formula & symmetry & functional & result \\
\hline
Ca4RhO6 & R-3c & r2SCAN & second-order elastic constant C11 167 GPa; second-order elastic constant C12 97.5 GPa; second-order elastic constant C13 76.5 GPa; second-order elastic constant C33 264 GPa; second-order elastic constant C44 64.3 GPa; second-order elastic constant C14 1.0 GPa \\
Cu₂La₂As₃O & P2₁/m & r2SCAN & second-order elastic constant C44 45.6 GPa; second-order elastic constant C55 45.2 GPa; second-order elastic constant C66 52.2 GPa; second-order elastic constant C15 1.9 GPa; second-order elastic constant C25 -2.0 GPa; second-order elastic constant C35 -3.0 GPa \\
C12H10O2PbS2 & P21/c & r²SCAN+rVV10 & second-order elastic constant C44 13.7 GPa; second-order elastic constant C55 9.0 GPa; second-order elastic constant C66 9.2 GPa; second-order elastic constant C15 -13.3 GPa; second-order elastic constant C25 -2.6 GPa; second-order elastic constant C35 0.2 GPa \\
Ti5Ta5Nb2 & P-1 & r2SCAN & second-order elastic constant C45 0.9 GPa; second-order elastic constant C46 6.0 GPa; second-order elastic constant C56 2.7 GPa \\